DFT results

* RbCdSbBr6 [P312], 121Sb Mössbauer spectrum: r2SCAN+rVV10 chemical isomer shift of antimony with respect to InSb -9.91 mm/s, nuclear quadrupole coupling constant of antimony 0.13 mm/s, electric field gradient Vzz at Sb -0.30 ×10²¹ V/m², antimony electric field gradient (EFG) asymmetry parameter 0.00
* half-Heusler RuZrSb, recoil-free γ-ray resonance absorption by antimony-121: r2SCAN chemical isomer shift of antimony with respect to InSb 2.37 mm/s, nuclear quadrupole coupling constant of antimony 0.00 mm/s
* orthorhombic GaMgSb [Pnma, no. 62], recoil-free γ-ray resonance absorption by antimony-121: r2SCAN chemical isomer shift of antimony with respect to InSb 0.39 mm/s, nuclear quadrupole coupling constant of antimony 2.44 mm/s, electric field gradient Vzz at Sb -5.58 ×10²¹ V/m², antimony electric field gradient (EFG) asymmetry parameter 0.33
* Fe3Sb [Fm-3m], 121Sb Mössbauer spectrum: r2SCAN chemical isomer shift of antimony with respect to InSb 3.56 mm/s, nuclear quadrupole coupling constant of antimony 0.00 mm/s